[HSE06] BaLuO6I [No. 149]: lowest ω_opt(Γ) (< 0 if imaginary) = 76.17 cm⁻¹
[PET-MAD-S 1.6 (machine-learned potential)] Ag2SnSTe2 [No. 156]: lowest ω_opt(Γ) (< 0 if imaginary) = -36.06 cm⁻¹
[SevenNet-l3i5 (machine-learned potential)] In3Al2AsSb4 [No. 160], -1.5% equibiaxial strain in (0001): lowest ω_opt(Γ) (< 0 if imaginary) = 22.49 cm⁻¹
[PBEsol] In2TeS [No. 31], under uniaxial strain of +1.2% in the [001] direction: lowest ω_opt(Γ) (< 0 if imaginary) = 32.32 cm⁻¹, κ_l,avg (300 K) = 1.714 W/m·K, isotropic average of the lattice thermal conductivity tensor at room temperature in the absence of isotopic disorder = 1.720 W/m·K